Electron carriers in In6TeO12 in R-3, No. 148 was studied in HSE06+SOC, where its Seebeck coefficient S at room temperature and doping concentration 1e+18 cm⁻³ equals -304 uV/K, its Seebeck coefficient S at room temperature and doping concentration 1e+19 cm⁻³ equals -128 uV/K and its Seebeck coefficient S at room temperature and doping concentration 1e+20 cm⁻³ equals -33 uV/K.

Hf2Rh2Cu2InAl in P-4m2 was studied in r2SCAN, where its 5d-projected local density of states at the Fermi level per eV per hafnium atom equals 0.94, its 4d-projected local density of states at the Fermi level per eV per rhodium atom equals 0.45, its 3d-projected local density of states at the Fermi level per eV per copper atom equals 0.21, its 5s-projected local density of states at the Fermi level per eV per indium atom equals 0.023, its 5p-projected local density of states at the Fermi level per eV per indium atom equals 0.40 and its 3p-projected local density of states at the Fermi level per eV per aluminum atom equals 0.42.

Within HSE06+D3, Hf2PtS3Se3 in Cm, No. 8 is found to have a theoretical E_g of 1.46 eV.

Within r2SCAN, YMnRuSi2 in I-4m2, No. 119 is found to have an Y-site V_zz of -4.32 ×10²¹ V/m², an asymmetry parameter of the electric field gradient at Y of 0.00, a Mn-site V_zz of 2.25 ×10²¹ V/m², an asymmetry parameter of the electric field gradient at Mn of 0.00, a Mn quadrupolar coupling magnitude of 18.0 MHz and a highest ν_NQR(Mn) of 5.39 MHz.

Within r2SCAN, Ba2Au7Ge in P-4m2, No. 115 is found to have a 5d-projected local density of states at the Fermi level per eV per barium atom of 0.29, a 5d-projected local density of states at the Fermi level per eV per gold atom of 0.065, a 4s-projected local density of states at the Fermi level per eV per germanium atom of 0.042 and a 4p-projected local density of states at the Fermi level per eV per germanium atom of 0.51.

Within r²SCAN+U, Ba3SrY8Cu4O20 in Pm, No. 6 is found to have a theoretical E_g of 2.00 eV.

A neutral Y-on-Ga antisite in CaYPd4Ga2 in P-6m2 (32-atom cell) was studied in vdW-DF3-opt1, where its density of electronic states g(E) within roughly 0.4 eV on either side of the Fermi level equals 0.501 states/eV per atom.

Mg2SiO4 in Fd-3m was studied in HSE06, where its theoretical minimum direct energy gap equals 7.00 eV and its theoretical band gap in the presence of spin-orbit coupling equals 6.99 eV. In the lab, Mg2SiO4 (forsterite, Pnma) shows a band gap of 8.7 eV (300 K, normal-incidence specular reflectance) and an optical gap of 7.5 eV (single crystal, onset of absorption, possibly excitonic, band gap may be higher, optical transmission).

P-type carriers in ordered Mg0.5Zn0.5O in Pmc2_1, No. 26 was studied in r²SCAN+SOC, where its maximum power factor divided by relaxation time at room temperature equals 16 ×10¹⁰ W/(m K² s), its maximum power factor divided by relaxation time at 600 K equals 36 ×10¹⁰ W/(m K² s) and its maximum power factor divided by relaxation time at 900 K equals 48 ×10¹⁰ W/(m K² s).

Ti(0001) on LaOCl(001) (matlockite structure) was studied in r²SCAN+rVV10 (remark: this method failed a lab check: a work of adhesion's change between two substrates), where its reversible work per unit area to separate the interface into two free surfaces equals 1.03 J/m^2, its W_ad (capped at 2γ_metal) equals 1.03 J/m^2 and its Young contact angle θ_Y equals 125 deg.

Within LDA, TiO (titanium(II) oxide) in Fm-3m, No. 225 (remark: doubtful: it includes the strain energy of another functional's geometry) is found to have a formation energy per atom of -2.75 eV per atom. Experiment gives TiO (Fm-3m) a formation enthalpy of -519.7 kJ/mol (cubic, 298 K).

Within r2SCAN, PrPdCd in P-62m is found to have an unscreened free-electron (Drude) plasma energy of 3.39 eV, a minimum unscreened plasma energy over polarizations of 2.94 eV, a ħω of the lowest plasmon of 10.47 eV, a localized surface plasmon resonance quality factor −ε_1/ε_2 at 633 nm of 0.23, a solar absorptance of an opaque sample of 40 % and a visible light transmission (VLT) through a 10 nm film of 32 %.

struvite-type RbMgPO4·6H2O was studied in r²SCAN+rVV10 (remark: has imaginary modes; without LO-TO splitting), where its ω_max(Γ) equals 3538 cm-1.

Within r2SCAN, CaCuBi in F-43m, No. 216 is found to have a theoretical E_g of 0.00 eV.

Within PBEsol, ZnMoO4 (zinc molybdenum oxide) in P2/c, No. 13 is found to have a frequency of the lowest Γ-point optical mode (negative values denote imaginary frequencies) of 91.53 cm-1.

Within r²SCAN+rVV10, Ag3AsSe3 (11-20) covered by Al (111) (remark: this method failed a lab check: work of separation) is found to have a work per unit area to separate the interface into two free surfaces of 1.04 J/m^2.

Within r²SCAN+rVV10, KTl2VS4 in Pmn2_1, No. 31 is found to have a convex hull distance ΔE_hull of 79 meV per atom, an E_coh of 3.72 eV per atom, a mass per unit volume of 4.36 g/cm³ and an energy of formation including the spin-orbit interaction of -0.833 eV per atom.

Within r²SCAN+rVV10, AsN (arsenic mononitride) in C2/m, No. 12 is found to have a shear modulus of 11.5 GPa, a modulus of elasticity of 27.8 GPa, a Poisson ratio (ν) of 0.21, a mass per unit volume of 3.18 g/cm³, a bulk modulus −V(∂P/∂V) of 9.3 GPa and a Ranganathan–Ostoja-Starzewski anisotropy index of 11.

Within r2SCAN, Th2Hf2P2O5 in I4/mmm, No. 139 is found to have a theoretical E_g of 0.48 eV.

KVO3 (potassium vanadium trioxide) in P2_1/m, No. 11 was studied in r2SCAN, where its convex hull distance ΔE_hull equals 32 meV per atom, its E_coh equals 5.32 eV per atom and its mass per unit volume equals 2.46 g/cm³. Experiment gives KVO3 (orthorhombic, Pbcm) a density of 2.9 g/cm³ (directly measured).

CaTaWO6 in P4_2nm, No. 102 (300 K) was studied in r²SCAN+U, where its lattice component of thermal conductivity (κ_l) equals 6.6 W m-1 K-1, its κ_L (isotopically pure) equals 6.6 W m-1 K-1, its phonon thermal conductivity κ_ph in grains of size 100 nm equals 4.5 W m-1 K-1, its phononic thermal diffusivity equals 2.6 mm²/s, its constant-volume volumetric heat capacity ρc_v equals 2.53 MJ/(m³ K) and its anharmonic linewidth/frequency (heat-capacity-weighted, %) equals 2.5.

Within r2SCAN, Hf2ZrPd4P4 in Pm is found to have a B_0 of 151 GPa.

Mg3Nb6O11 (11-20) covered by CuAlS2 (110) was studied in r²SCAN+rVV10, where its work per unit area to separate the interface into two free surfaces equals 1.41 J/m^2, its minimum distance across the interface d_min equals 1.76 Å and its interfacial dipole equals 1.29 eV.

Li on Sr's site in SrCuSbOSe2 in P21/m was studied in r²SCAN with HSE06 band edges, where its E(1-/0) - E_VBM equals 0.06 eV and its E_CBM - E(1-/0) equals 1.81 eV.